Simulation summary

Q: What does r2SCAN give for RhPt2Zn5 [I4/mmm, No. 139]?
A: The real part of the dielectric function at 633 nm is -7.5 and the optical dielectric constant (imaginary part, 633 nm) is 15.

Task: estimate the r2SCAN+rVV10 result for an ultrathin sheet of MnAs2F12 [P-1, No. 2] (2-layer).
Answer: cleavage energy Ecl 0.24 J/m^2

Q: What does r2SCAN give for Sc2RuSn2 [C2/m, No. 12]?
A: The tin 5p occupation number per atom is 3.0 and the normalized first moment of the occupied Sn 5p projected density of states about EF is -2.81 eV.

Q: What does HSE06 give for RbAuGeS3 [C2/m, No. 12]?
A: The calculated minimum direct band gap is 2.68 eV, the calculated fundamental gap including spin–orbit effects is 2.41 eV and the calculated minimum direct band gap with spin-orbit coupling is 2.65 eV.

Q: What does r2SCAN give for Sc12Ni6Sn [Im-3, No. 204]?
A: The magnetic moment is 0.08 μ_B/atom.

Q: What does r2SCAN give for Sr2Cu(BO3)2 [C2/m, No. 12] (T = 600 K)?
A: The a-axis lattice thermal conductivity is 0.97 W/m-K, the b-axis lattice thermal conductivity is 2.4 W/m-K and the lattice thermal conductivity along the c axis is 1.8 W/m-K.

Q: What does r2SCAN give for CuAl2AsSe2 [I-4m2, No. 119] (T = 600 K)?
A: The lattice heat conductivity is 3.6 W/m-K, the κL (isotopically pure) is 3.6 W/m-K, the lattice thermal conductivity κL for 100 nm grains is 2.3 W/m-K, the phononic thermal diffusivity is 2.0 mm²/s, the CV is 1.83 MJ/(m³ K) and the heat-capacity-weighted phonon–phonon linewidth in per cent of frequency is 3.5.

Task: estimate the r2SCAN result for La2NiZn [P2_1/m, No. 11].
Answer: 400–700 nm absorption cross section per volume of a sphere in water in the small-particle limit 20 μm²/μm³ and 700–1350 nm absorption cross section per volume of a sphere in water in the small-particle limit 5.1 μm²/μm³